DFT results

Formula; Symmetry; Functional; Remark; Net moment per formula unit [μB]
ZrCrN2; P4/mmm; GGA-PBE; another spin order may be lower; 2.93
orthorhombic Fe2VTi3P3; Amm2; r²SCAN; -; 0.00
monoclinic PbCs2Se2; Pm; GGA-PBE; -; 0.00
orthorhombic NiSc2Ca; Pmc2_1; r²SCAN; -; 0.13